DFT results

La$_{4}$AmN$_{5}$ (lanthanum americium nitride) (I4) was studied in r2SCAN, where its resistivity times mean free path along worst axis equals 328 ×10⁻¹⁶ Ω m². W$_{3}$Rh$_{5}$ intermetallic (Cmmm) was studied in r2SCAN, where its resistivity times mean free path along worst axis equals 11.1 ×10⁻¹⁶ Ω m². Within r2SCAN, Ti$_{3}$Ru$_{2}$ intermetallic (P4/mmm) is found to have a resistivity times mean free path along worst axis of 28.4 ×10⁻¹⁶ Ω m². Sr$_{2}$Sn$_{2}$Bi intermetallic (P4/mbm) was studied in r²SCAN+rVV10, where its resistivity times mean free path along worst axis equals 40.7 ×10⁻¹⁶ Ω m². Within r²SCAN+U, NiMnAsO$_{6}$ (P-31c) is found to have a resistivity times mean free path along worst axis of 44.8 ×10⁻¹⁶ Ω m² and a spin polarisation of current of 100 %. Within r2SCAN, RhAu$_{2}$Zn$_{5}$ intermetallic (I4/mmm) is found to have a resistivity times mean free path along worst axis of 18.0 ×10⁻¹⁶ Ω m². Within r2SCAN, Pt$_{3}$Ga$_{5}$Si (platinum gallium silicide) (C2/c) is found to have a resistivity times mean free path along worst axis of 13.0 ×10⁻¹⁶ Ω m². Within r2SCAN, Ba$_{4}$In$_{2}$N (barium indium nitride) (I4$_{1}$/amd) is found to have a resistivity times mean free path along worst axis of 223 ×10⁻¹⁶ Ω m² and a spin polarisation of current of -51 %. Ca2GaSbP (P21/m) was studied in r²SCAN+rVV10, where its resistivity times mean free path along worst axis equals 66.8 ×10⁻¹⁶ Ω m². Within r2SCAN, MnFeCo$_{2}$P$_{2}$ (manganese iron cobalt phosphide) (Pmc2$_{1}$) is found to have a resistivity times mean free path along worst axis of 63.2 ×10⁻¹⁶ Ω m² and a spin polarisation of current of 46 %. VNiPt$_{2}$ intermetallic (Pmmn) was studied in r2SCAN, where its resistivity times mean free path along worst axis equals 24.1 ×10⁻¹⁶ Ω m². Within r2SCAN, ZrNiRhCu intermetallic (Pmmm) is found to have a resistivity times mean free path along worst axis of 40.7 ×10⁻¹⁶ Ω m². Ti$_{2}$Cu$_{2}$Zn intermetallic (Cmmm) was studied in r2SCAN, where its resistivity times mean free path along worst axis equals 24.5 ×10⁻¹⁶ Ω m². Within r2SCAN, TiTa$_{3}$Nb$_{2}$ intermetallic (Cmmm) is found to have a resistivity times mean free path along worst axis of 9.66 ×10⁻¹⁶ Ω m². La5PtSe4 (I4/mmm) was studied in r²SCAN+rVV10, where its resistivity times mean free path along worst axis equals 34.2 ×10⁻¹⁶ Ω m². SrMg$_{2}$Ag$_{3}$ intermetallic (Cmcm) was studied in r2SCAN, where its resistivity times mean free path along worst axis equals 22.9 ×10⁻¹⁶ Ω m².